Within DFT (r2SCAN), TlNO2 (P3121) is found to have a maximum Pockels coefficient r_max of 3.43 pm/V, a maximum n³r of 28.6 pm/V and a max. EO figure of merit n³r/εr (εr parallel to the field) of 1.51 pm/V.
Hg1 Mg2 Se5 Zn2 (I-4m2, No. 119) was studied in r2SCAN and r2SCAN+rVV10, where its maximum Pockels coefficient r_max equals 6.42 pm/V, its maximum n³r equals 94.0 pm/V and its max. EO figure of merit n³r/εr (εr parallel to the field) equals 8.48 pm/V.
Within DFT (r2SCAN), Be1 Se4 Zn3 (P-43m, No. 215) is found to have a maximum Pockels coefficient r_max of 1.87 pm/V, a maximum n³r of 28.7 pm/V, a max. EO figure of merit n³r/εr (εr parallel to the field) of 3.17 pm/V and an optical refractive index of 2.485.
Within DFT (r2SCAN), ZnTiAs2O6 (Cm) is found to have a maximum Pockels coefficient r_max of 7.62 pm/V, a maximum n³r of 55.3 pm/V and a max. EO figure of merit n³r/εr (εr parallel to the field) of 7.24 pm/V.
Within r2SCAN and r2SCAN+rVV10, Mo1 S1 Te1 (R3m, No. 160) is found to have a maximum Pockels coefficient r_max of 7.41 pm/V, a maximum n³r of 159 pm/V and a max. EO figure of merit n³r/εr (εr parallel to the field) of 20.1 pm/V.
Within r2SCAN and r2SCAN+U, SrNiO3 (P63mc) is found to have a maximum Pockels coefficient r_max of 3.58 pm/V, a maximum n³r of 81.0 pm/V and a max. EO figure of merit n³r/εr (εr parallel to the field) of 2.48 pm/V.
Within DFT (r2SCAN), Nb4 O11 Sr1 (P6322, No. 182) is found to have a maximum Pockels coefficient r_max of 2.67 pm/V, a maximum n³r of 35.5 pm/V and a max. EO figure of merit n³r/εr (εr parallel to the field) of 0.44 pm/V.
Within DFT (r2SCAN), Mo1 O3 (Pc, No. 7) is found to have a maximum Pockels coefficient r_max of 37.5 pm/V, a maximum n³r of 441 pm/V and a max. EO figure of merit n³r/εr (εr parallel to the field) of 24.6 pm/V.
ordered Sc0.125Ga0.875N (Cm, No. 8) was studied in DFT (r2SCAN), where its maximum Pockels coefficient r_max equals 0.89 pm/V, its maximum n³r equals 11.7 pm/V and its max. EO figure of merit n³r/εr (εr parallel to the field) equals 1.16 pm/V.
Ca1 O3 Zr1 (R3c, No. 161) was studied in DFT (r2SCAN), where its maximum Pockels coefficient r_max equals 9.58 pm/V, its maximum n³r equals 77.5 pm/V and its max. EO figure of merit n³r/εr (εr parallel to the field) equals 3.44 pm/V.
P1 Sr1 (P-62m, No. 189) was studied in r2SCAN and r2SCAN+rVV10, where its maximum Pockels coefficient r_max equals 0.38 pm/V, its maximum n³r equals 5.36 pm/V and its max. EO figure of merit n³r/εr (εr parallel to the field) equals 0.56 pm/V.